Calculated properties

Crystal & Symmetry & Functional & Result \\
\hline
monoclinic C$_{12}$H$_{13}$N$_{5}$O$_{5}$ & No. 4 & r²SCAN+rVV10 & electron effective mass along a direction 2° from [100] 0.95 m0; electron effective mass along a direction 2° from the reciprocal axis c* 4.3 m0; conduction-band effective mass along b 6.1 m0 \\
tetragonal Fr$_{2}$TlNbO$_{4}$ & No. 82 & DFT (r2SCAN) & in-plane (ab) electron effective mass 0.90 m0; effective electron mass in the c direction 0.38 m0 \\
Li2CeAgBi2 & P-3m1 & DFT (r2SCAN) & in-plane (ab) electron effective mass 0.42 m0; effective electron mass in the c direction 0.62 m0 \\
triclinic C$_{15}$H$_{17}$AuBrN$_{5}$ & No. 2 & r²SCAN+rVV10 & effective electron mass in the a direction 0.79 m0; electron effective mass along an axis tilted 17 degrees from [111] 5.8 m0 \\
rhombohedral KPd$_{2}$Se$_{3}$ & No. 166 & r²SCAN+rVV10 & in-plane (ab) electron effective mass 0.28 m0; effective electron mass in the c direction 0.48 m0 \\
monoclinic HgCdBr$_{3}$ & No. 12 & r²SCAN+rVV10 & electron effective mass along a direction 17° from [100] 1.2 m0; conduction-band effective mass along b 1.3 m0; electron effective mass along a direction 17° from the reciprocal axis c* 14 m0 \\
orthorhombic EuDy$_{2}$S$_{4}$ & No. 62 & DFT (r2SCAN) & conduction-band effective mass along b 0.38 m0; effective electron mass in the c direction 0.75 m0; effective electron mass in the a direction 1.6 m0 \\
monoclinic C$_{12}$H$_{20}$BPSi & No. 4 & r²SCAN+rVV10 & conduction-band effective mass along b 2.3 m0; effective electron mass in the a direction 5.2 m0 \\